{"compound": "rock-salt CaO", "space_group": "Fm-3m", "system": "N on O's site", "method": "HSE06 hybrid DFT", "(1+/0) level relative to the valence band maximum [eV]": 1.00, "(1+/0) level's depth below the conduction band minimum [eV]": 4.31, "(0/1−) level relative to the valence band maximum [eV]": 2.48, "(0/1−) level's depth below the conduction band minimum [eV]": 2.83}
{"compound": "anatase (TiO2)", "system": "nearest-neighbor Mg(Ti)–Y(Ti) pair", "method": "r2SCAN meta-GGA", "remark": "the host may rearrange around Mg_Ti–Y_Ti(0)", "(0/1−) level relative to the valence band maximum [eV]": 0.60}
{"compound": "InAlP2", "space_group": "I-42d", "system": "V(In)", "method": "r2SCAN with HSE06 band edges", "remark": "further charges may be stable", "(2−/3−) level relative to the valence band maximum [eV]": 1.57, "(2−/3−) level's depth below the conduction band minimum [eV]": 0.78}
{"compound": "Hf3SnO8", "space_group": "P2", "system": "Al(Hf), 1c site (0.5, 0.5, 0)", "method": "HSE06 hybrid DFT", "(0/1−) level relative to the valence band maximum [eV]": 1.13, "(0/1−) level's depth below the conduction band minimum [eV]": 4.38}
{"compound": "h-GaTe", "system": "I(Te)", "method": "r2SCAN+rVV10 with HSE06 band edges", "remark": "further charges may be stable", "(1+/1−) level relative to the valence band maximum [eV]": 0.69, "(1+/1−) level's depth below the conduction band minimum [eV]": 0.21}
{"compound": "MgCd7Te8", "space_group": "F-43m", "system": "In(Cd), Wyckoff 4b, (x, y, z) = (0.5, 0.5, 0.5)", "method": "DD-RSH-CAM", "remark": "further charges may be stable", "(1+/1−) level relative to the valence band maximum [eV]": 2.16, "(1+/1−) level's depth below the conduction band minimum [eV]": 0.03}
{"compound": "WMoS4", "space_group": "Cmm2", "system": "Nb on W's site", "method": "r2SCAN+rVV10 with HSE06 band edges", "(0/1−) level relative to the valence band maximum [eV]": 0.10, "(0/1−) level's depth below the conduction band minimum [eV]": 1.43}
{"compound": "X1-Lu2SiO5", "system": "V(O), 4e site (0.4, 0.7, 0.5)", "method": "DD-RSH-CAM", "remark": "further charges may be stable", "(2+/0) level relative to the valence band maximum [eV]": 4.67, "(2+/0) level's depth below the conduction band minimum [eV]": 3.33}